Computed values

W3Ta in P2/m, no. 10; EAM (force field); unit-cell volume 65.17 Å³; number of atoms in the cell 4
Hf4ZnSn in C2/m; PET-OMat-S (machine-learned potential); cell volume V 251.4 Å³; number of formula units Z 2
Hf3N4 in R-3, no. 148; DFT-PBE; volume of the conventional unit cell (hexagonal axes) 747.6 Å³; number of atoms in the cell 42; volume per atom 17.80 Å³
NbZn in R-3m; r²SCAN+rVV10; cell volume V (hexagonal axes) 930.0 Å³; number of formula units Z 30
In2Al2As3Sb in Fmm2, no. 42; AM05; volume of the unit cell 876.5 Å³; number of atoms in the cell 32
Y2MgAs2 in P4/mbm, no. 127; DFT-PBE; conventional cell volume (10 atoms) 226.9 Å³
Pb2STe in Pmc21; DFT-HSE06 (remark: doubtful: it relaxed to a cell whose proportions differ from the given one's by over 8%); volume of the conventional unit cell (8 atoms) 302.9 Å³; volume per atom 37.86 Å³
Co2Ni2Cu in P-3m1, no. 164; PET-OMat-S (machine-learned potential); volume of the unit cell 54.81 Å³; number of atoms in the cell 5
In4Al3N2As5 in R3m; DFT-r2SCAN; volume of the conventional unit cell (hexagonal axes) 928.0 Å³; number of atoms in the cell 42
CsPt50 in I4/m, no. 87; DFT-PBEsol; unit cell volume (102 atoms) 1561 Å³
PdInSn in P42/mmc; DFT-HSE06; conventional cell volume (6 atoms) 133.1 Å³
ScVGa2 in Pmmm, no. 47; DFT (LDA); volume of the conventional unit cell 60.26 Å³; number of atoms in the cell 4; volume per atom 15.07 Å³
YC2 in P6/mmm, no. 191; DFT-HSE06; cell volume (Z = 1) 29.10 Å³
SrIBr in P4/nmm, no. 129; PBE+D3(BJ); volume of the unit cell (6 atoms) 223.9 Å³; volume per atom 37.32 Å³
LaNbO4 in I41/a; DFT-r2SCAN; volume of the conventional unit cell (24 atoms) 339.6 Å³
Zr2CoNi in P21/m, no. 11; PET-OMAD-S (machine-learned potential); volume of the unit cell (8 atoms) 127.2 Å³; volume per atom 15.90 Å³